Simulation summary

Within r²SCAN, Sr2NiIrO6 in C2/m is found to have a unit-cell volume of 241.2 Å³, a number of formula units Z of 2 and a volume per atom of 12.06 Å³.
Within PET-OMAD-S (machine-learned potential), Ba3SrAg4Se6 in Cm is found to have a unit-cell volume of 747.8 Å³ and a number of formula units Z of 2.
La4Co4AlGa in C2 was studied in r²SCAN, where its unit-cell volume equals 405.5 Å³, its number of formula units Z equals 2 and its volume per atom equals 20.27 Å³.
Within rVV10, γ-nickel orthosilicate is found to have a unit-cell volume (Z = 8) of 542.6 Å³.
rhombohedral MgZnGeSiO6 in R3 was studied in GGA-PBE, where its unit-cell volume (hexagonal axes) equals 290.3 Å³, its number of formula units Z equals 3 and its volume per atom equals 9.678 Å³.
Within r2SCAN+D3(BJ), GeGa2Te4 in R-3m is found to have a unit-cell volume (hexagonal axes) of 570.6 Å³ and a number of formula units Z of 3.
Within GGA-PBEsol, orthorhombic Ni3AuCu2Bi2 in Amm2 is found to have a unit-cell volume (16 atoms) of 247.3 Å³ and a volume per atom of 15.45 Å³.
Within r²SCAN, triclinic Ta10Nb3 in P-1 is found to have a unit-cell volume (13 atoms) of 234.5 Å³ and a volume per atom of 18.04 Å³.
Within MACE-MPA-0 (machine-learned potential), tetragonal Cr2FeGaN in P4/mmm is found to have a unit-cell volume of 54.88 Å³ and a number of formula units Z of 1.
Within GGA-PBE, rhombohedral Zn2HfGeO6 in R3 is found to have a unit-cell volume (hexagonal axes) of 326.9 Å³ and a number of formula units Z of 3.
Within PET-MAD-S 1.6 (machine-learned potential), monoclinic Ga4As2N3Sb3 in Cm is found to have a unit-cell volume of 480.4 Å³ and a number of formula units Z of 2.
Ag3VO4 in C2/c was studied in r²SCAN, where its unit-cell volume equals 463.0 Å³ and its number of atoms in the cell equals 32.
Within PBE+D3(BJ), tetragonal Cd3Sn5O8 in P4mm is found to have a unit-cell volume (16 atoms) of 281.4 Å³ and a volume per atom of 17.59 Å³.
SrMg2Au2Sn2 in R-3m was studied in HSE, where its unit-cell volume (hexagonal axes, 21 atoms) equals 503.9 Å³.
chromium aluminum carbide MAX phase was studied in r2SCAN0, where its unit-cell volume (8 atoms) equals 102.4 Å³.
tetragonal NbMoRh2Al4 in P-4m2 was studied in LDA, where its unit-cell volume equals 116.4 Å³, its number of atoms in the cell equals 8 and its volume per atom equals 14.55 Å³.
monoclinic K4OBr2 in C2/m was studied in vdW-DF-cx, where its unit-cell volume equals 405.2 Å³ and its number of formula units Z equals 2.
Within PBE+U, orthorhombic AgNi3F7 in Imma is found to have a unit-cell volume (Z = 4) of 543.8 Å³.
trigonal LiMgCl3 in P3m1 was studied in r2SCAN+rVV10, where its unit-cell volume (5 atoms) equals 106.9 Å³.
RhAs in Pnma was studied in r²SCAN, where its unit-cell volume (8 atoms) equals 124.8 Å³.
Within GGA-PBEsol, high-temperature LaIr2Si2 is found to have a unit-cell volume of 173.0 Å³ and a number of formula units Z of 2.
cubic Ni2In3Sn in Pn-3m was studied in GGA-PBEsol, where its unit-cell volume (Z = 2) equals 230.8 Å³ and its volume per atom equals 19.23 Å³.
hexagonal DyGaAl in P63/mmc was studied in r²SCAN, where its unit-cell volume (6 atoms) equals 122.2 Å³.
monoclinic Ta4Ni7Ir in C2/m was studied in r2SCAN+rVV10, where its unit-cell volume (Z = 2) equals 312.9 Å³ and its volume per atom equals 13.04 Å³.